- lead selenide (PbSe) [Cmcm], p-type conduction: r2SCAN + SOC (remark: The undoped crystal's own electrons and holes change the coefficient by 10 μV/K or more up to 10¹⁹ per cm³ at 900 K, and the second set's often at heavier doping and lower temperature too. Those values hang on the gap, and on giving electrons and holes the same relaxation time. r2SCAN usually makes a gap too narrow. HSE06 gives these bands a gap of 0.88 eV) Seebeck coefficient S at T = 600 K and doping concentration 1e+18 cm⁻³ 587 μV K⁻¹, Seebeck coefficient S at T = 600 K and doping concentration 1e+19 cm⁻³ 395 μV K⁻¹, Seebeck coefficient S at T = 600 K and doping concentration 1e+20 cm⁻³ 208 μV K⁻¹, Seebeck coefficient S at T = 600 K and doping concentration 1e+21 cm⁻³ 88 μV K⁻¹
- Ta2W3Mo2 [R-3m]: DFT-r2SCAN CIELAB lightness 80, CIELAB a* 1, b* coordinate in CIELAB colour space 3, C* (CIELAB color) 3
- CaS(100) [Fm-3m]/Ca4As2O(001) [I4/mmm] interface: r2SCAN+rVV10 work of separation per unit area 0.506 J/m2, shortest interatomic distance across the interface 2.93 Å, interfacial dipole energy -0.260 eV
- Ca2Rh3Ga [R-3m]: DFT-r2SCAN highest pure quadrupole resonance frequency of gallium 16.8 MHz